{"compound": "tetragonal Ba3Zn2In", "space_group": "P4/mmm", "method": "DFT (r2SCAN)", "remark": "metallic, and in good metals electrons carry most of the heat", "bulk over shear modulus": 1.50, "longitudinal sound speed [km/s]": 2.93, "transverse sound speed [km/s]": 1.74, "mean sound speed [km/s]": 1.93, "Debye temperature [K]": 175, "minimum lattice thermal conductivity [W/(m K)]": 0.33}
{"compound": "Fm-3m Au(100) on P42/m PdS(001)", "method": "r2SCAN+rVV10", "remark": "this method failed a lab check: work of separation", "work of separation [J/m²]": 1.59}